First-principles data

When potassium mercury plutonium oxide (K$_{4}$HgPu$_{3}$O$_{12}$) [Im$\bar{3}$m, #229] is calculated with DFT (r2SCAN), the μ$_{0M}$ is 0.23 T. We ran r²SCAN+U on potassium plutonium bromide (K$_{3}$PuBr$_{6}$) [R$\bar{3}$, #148] and found that its μ$_{0M}$ is 0.14 T. We ran r²SCAN+rVV10 on francium osmium chloride (Fr$_{2}$OsCl$_{6}$) [Fm$\bar{3}$m, #225] and found that its μ$_{0M}$ is 0.086 T. We ran r²SCAN+rVV10 on sodium scandium chromium telluride (Na$_{3}$Sc$_{3}$CrTe$_{8}$) [R$\bar{3}$m, #166] and found that its μ$_{0M}$ is 0.068 T and its DOS spin polarization at E$_{F}$ is 16 %. When Mn$_{4}$O$_{7}$F [P2$_{1}$, #4] is calculated with r²SCAN+U, the μ$_{0M}$ is 1.32 T and the DOS spin polarization at E$_{F}$ is 100 %. We ran DFT (r2SCAN) on LaCo2Al2B [P4/mmm] and found that its μ$_{0M}$ is 0.20 T and its DOS spin polarization at E$_{F}$ is 25 %.